Calculated properties

r2SCAN+D3(BJ)-ATM predicts that AlN4Sc2Y [Cm, monoclinic] has a unit cell volume of 183.9 Å³ and a number of atoms in the cell of 16. DFT-PBEsol gives Ir4Ga3Zn [P4/mmm] a volume of the unit cell of 109.0 Å³ and a number of atoms in the cell of 8. DFT-PBEsol predicts that AlAs4BGaIn [I-4, tetragonal] has a cell volume V (Z = 2) of 339.9 Å³. Stillinger-Weber (force field) predicts that BC8 silicon has a unit-cell volume (16 atoms) of 286.4 Å³. DFT-r2SCAN gives Ga3Li2 [I41/amd, tetragonal] a cell volume V of 329.6 Å³ and a number of formula units Z of 4. DFT (LDA) gives Ba2Cl2O2Zn [C2/m, monoclinic] a conventional cell volume (Z = 2) of 293.8 Å³. r2SCAN+rVV10 predicts that Cl6FeSbTl [P-1, triclinic] has a cell volume V (Z = 2) of 506.3 Å³. rev-vdW-DF2 gives SnMgO2 [P4/nmm] a unit cell volume (Z = 2) of 139.3 Å³. DFT-r2SCAN gives C17SnZr18 [P-31m, trigonal] a volume of the unit cell of 490.3 Å³ and a number of atoms in the cell of 36. DFT-HSE06 gives Au3BCa [P4mm, tetragonal] a unit cell volume (Z = 1) of 89.32 Å³ and a volume per atom of 17.86 Å³. MACE-MPA-0 (machine-learned potential) gives HfO6PbSr2 [P4/mmm, tetragonal] a volume of the conventional unit cell of 148.9 Å³ and a number of atoms in the cell of 10. DFT-HSE06 gives CdI3K [Pnma, orthorhombic] a cell volume of 776.2 Å³ and a number of atoms in the cell of 20. rVV10 predicts that CaO8Tc2 [P-3m1, trigonal] has a cell volume V (Z = 1) of 174.6 Å³. DFT-r2SCAN gives IrNi3V [Cm, monoclinic] a cell volume V (10 atoms) of 117.4 Å³. DFT-r2SCAN predicts that In(OH)3 (indium hydroxide) [R-3, rhombohedral] has a unit cell volume (hexagonal axes) of 759.4 Å³ and a number of formula units Z of 12. DFT-PBE gives BaCuS4V [Ama2, orthorhombic] a volume of the unit cell (28 atoms) of 693.0 Å³. DFT-r2SCAN gives Ca2P4Rh3Zn [P-4m2, tetragonal] a unit cell volume of 157.9 Å³, a number of atoms in the cell of 10 and a volume per atom of 15.79 Å³. DFT-r2SCAN predicts that C3N6Sc2 [C2/m, monoclinic] has a unit cell volume (Z = 2) of 241.7 Å³. DFT-r2SCAN gives Cs8Ga5H15 [Fd-3, cubic] a cell volume V (224 atoms) of 5150 Å³. PET-OMat-S (machine-learned potential) predicts that NiZn3 [I4/mmm, tetragonal] has a unit cell volume of 105.1 Å³, a number of atoms in the cell of 8 and a volume per atom of 13.14 Å³. DFT-r2SCAN gives I2TeV2 [P63/mmc, hexagonal] a volume of the unit cell of 297.3 Å³ and a number of atoms in the cell of 10. HISS gives CuMo2Nb3 [P4/mmm, tetragonal] a unit cell volume of 96.13 Å³ and a number of atoms in the cell of 6. DFT-r2SCAN gives PtB (platinum monoboride) [I41/amd, tetragonal] a conventional cell volume (Z = 8) of 174.4 Å³. PET-MAD-S 1.6 (machine-learned potential) gives CSi4Sn3 [Pmm2, orthorhombic] a unit cell volume of 174.9 Å³ and a number of atoms in the cell of 8.